{"compound": "Hg2CdMgSe4", "space_group": "I-42m, no. 121", "method": "PET-OMAD-S (machine-learned potential)", "cell volume [Å³]": 446.7, "number of formula units Z": 2}
{"compound": "TlHCl2", "space_group": "R-3m, no. 166", "method": "BEEF-vdW", "unit cell volume (hexagonal axes, Z = 3) [Å³]": 423.6}
{"compound": "rock-salt RbBr", "space_group": "Fm-3m", "method": "DFT (r2SCAN)", "cell volume V (Z = 4) [Å³]": 332.3}
{"compound": "RuSc2Mg3", "space_group": "P4/mmm, no. 123", "method": "DFT-PBEsol", "volume of the conventional unit cell (6 atoms) [Å³]": 123.5}
{"compound": "AuCs2PI6", "space_group": "P4/mmm, no. 123", "method": "DFT-PBEsol", "unit cell volume [Å³]": 365.4, "number of formula units Z": 1, "volume per atom [Å³]": 36.54}
{"compound": "SnGeSeTe", "space_group": "Pmn21, no. 31", "method": "optB88-vdW", "unit cell volume (8 atoms) [Å³]": 241.4}
{"compound": "AuNbTiSc", "space_group": "P4mm, no. 99", "method": "PET-OMat-S (machine-learned potential)", "conventional cell volume [Å³]": 74.28, "number of formula units Z": 1}
{"compound": "Hf2TaCN", "space_group": "R3m", "method": "DFT-PBEsol", "cell volume (hexagonal axes) [Å³]": 200.5, "number of atoms in the cell": 15}
{"compound": "hematite (Fe2O3)", "method": "r2SCAN+U", "cell volume (hexagonal axes) [Å³]": 304.2, "number of atoms in the cell": 30}
{"compound": "Sc3PtNi2", "space_group": "P4/mmm", "method": "rev-vdW-DF2", "volume of the unit cell [Å³]": 97.52, "number of atoms in the cell": 6}
{"compound": "TaAu2Se", "space_group": "R-3m, no. 166", "method": "DFT-PBEsol", "cell volume (hexagonal axes, Z = 3) [Å³]": 238.5, "volume per atom [Å³]": 19.88}
{"compound": "GaCuSeTe", "space_group": "R3m, no. 160", "method": "DFT (r2SCAN)", "volume of the conventional unit cell (hexagonal axes) [Å³]": 300.1, "number of formula units Z": 3}
{"compound": "Rh", "space_group": "Fm-3m, no. 225", "method": "DFT-PBEsol", "unit-cell volume [Å³]": 53.97, "number of atoms in the cell": 4, "volume per atom [Å³]": 13.49}
{"compound": "CsOsRe2Se4Cl3", "space_group": "Cc", "method": "r2SCAN+rVV10", "unit cell volume (Z = 8) [Å³]": 2369}
{"compound": "Bi6Pt5Ca", "space_group": "R32, no. 155", "method": "DFT (r2SCAN)", "unit-cell volume (hexagonal axes) [Å³]": 886.2, "number of atoms in the cell": 36}
{"compound": "Zn3NbHf2", "space_group": "P4/mmm, no. 123", "method": "DFT (r2SCAN)", "unit cell volume [Å³]": 102.7, "number of atoms in the cell": 6}
{"compound": "Mg3PdIr2", "space_group": "Cmmm, no. 65", "method": "MS0", "unit cell volume [Å³]": 177.4, "number of formula units Z": 2}
{"compound": "Sn3YSb4", "space_group": "Pm-3m, no. 221", "method": "DFT-PBEsol", "unit-cell volume [Å³]": 230.9, "number of formula units Z": 1, "volume per atom [Å³]": 28.86}
{"compound": "Pt3PdO2Cl4", "space_group": "C2/m, no. 12", "method": "hybrid DFT (HSE06)", "cell volume (20 atoms) [Å³]": 414.9, "volume per atom [Å³]": 20.74}
{"compound": "MgSnSeTe", "space_group": "R3m, no. 160", "method": "PBE+D3(BJ)", "unit-cell volume (hexagonal axes, 12 atoms) [Å³]": 388.5}
{"compound": "Co2CuS4", "space_group": "Fd-3m", "method": "DFT-PBEsol", "volume of the unit cell [Å³]": 812.2, "number of formula units Z": 8, "volume per atom [Å³]": 14.50}
{"compound": "CS2", "space_group": "Pnma", "method": "rVV10", "unit cell volume (Z = 4) [Å³]": 299.9}
{"compound": "CdZn2SSe2", "space_group": "Cm", "method": "DFT-PBEsol", "cell volume V [Å³]": 281.1, "number of atoms in the cell": 12}
{"compound": "Ir2CuAl", "space_group": "P4mm", "method": "PET-MAD-S 1.6 (machine-learned potential)", "cell volume V (4 atoms) [Å³]": 53.07}